At the r2SCAN level, Ca$_2$OSe (C2/m, #12) shows a unit cell volume of 651.8 Å³ and a number of atoms in the cell of 32.
According to r2SCAN+rVV10, TlTcO4 (P21/c) has a unit cell volume of 1206 Å³, a number of formula units Z of 12 and a volume per atom of 16.75 Å³.
At the PBEsol level, InSb$_2$Te (P$\bar{1}$, #2) shows a unit cell volume of 235.4 Å³ and a number of atoms in the cell of 8.
At the r2SCAN+U level, CaGaTi(PO$_4$)$_3$ (R3c, #161) shows a unit cell volume (hexagonal axes, Z = 6) of 1360 Å³.
At the r2SCAN+rVV10 level, Pr2Pd6B (Fm-3m) shows a unit cell volume (Z = 4) of 610.9 Å³ and a volume per atom of 16.97 Å³.
According to PET-OMat-S (machine-learned potential), Co6AlGaSi4 (P6/mmm) has a unit cell volume of 155.4 Å³, a number of atoms in the cell of 12 and a volume per atom of 12.95 Å³.
At the LDA level, hR24-WB$_3$ shows a unit cell volume (hexagonal axes) of 213.0 Å³ and a number of formula units Z of 6.
At the PET-MAD-S 1.6 (machine-learned potential) level, Sc$_3$ZnN (Pm$\bar{3}$m, #221) shows a unit cell volume (Z = 1) of 83.53 Å³ and a volume per atom of 16.71 Å³.
According to PBE, CsAlF$_4$ (I4$_1$/a, #88) has a unit cell volume of 511.9 Å³ and a number of atoms in the cell of 24.
According to r2SCAN, Pd5InGe (P4/mmm) has a unit cell volume (Z = 1) of 112.8 Å³ and a volume per atom of 16.11 Å³.
According to r2SCAN+rVV10, VRe2O9 (Cmc21) has a unit cell volume (Z = 4) of 712.3 Å³ and a volume per atom of 14.84 Å³.
According to PET-MAD-S 1.6 (machine-learned potential), SrTiO$_3$ (P4mm, #99) has a unit cell volume of 59.70 Å³ and a number of formula units Z of 1.